We ran r²SCAN on La6UO12 (space group R-3) and found that its magnetic moment is 0.00 μB per formula unit.
We ran HSE on Mn₂MoN (manganese molybdenum nitride) (space group P6̄m2) (remark: another spin order may be lower) and found that its magnetic moment is 5.22 μB per formula unit.
When Ti₆TlB₁₁ (titanium thallium boride) (space group R3m) is calculated with r²SCAN, the magnetic moment is 0.00 μB per formula unit.
When Ta₅C₃ (tantalum carbide) (space group P2/m) is calculated with r²SCAN, the magnetic moment is 0.00 μB per formula unit.
We ran LDA on intermetallic CaMnAu₂ (space group Fm3̄m) (remark: another spin order may be lower) and found that its magnetic moment is 4.20 μB per formula unit.
When L12 Fe3Pt (space group Pm-3m) is calculated with RPBE, the magnetic moment is 8.67 μB per formula unit.
We ran r2SCAN+rVV10 on PbTb5Te5 (space group C2/m) (remark: 4f moments left out) and found that its magnetic moment is 0.00 μB per formula unit.
We ran GGA-PBE on Mn1 Sb2 Si1 (space group P3m1) (remark: another spin order may be lower) and found that its magnetic moment is 3.32 μB per formula unit.
When Li₃UO₄ (lithium uranium oxide) (space group I4/mmm) is calculated with GGA-PBEsol (remark: other calculations of this phase find no net moment), the magnetic moment is 1.00 μB per formula unit.
When CoMnSe₃ (cobalt manganese selenide) (space group C2/m) is calculated with r2SCAN+rVV10, the magnetic moment is 5.0 μB per formula unit.
We ran r²SCAN on Cu1 Na1 Se1 Sn1 Te1 (space group Pnma) and found that its magnetic moment is 0.00 μB per formula unit.
We ran HSE on CuZn₂AlSe₄ (copper zinc aluminum selenide) (space group I4̄2m) and found that its magnetic moment is 0.00 μB per formula unit.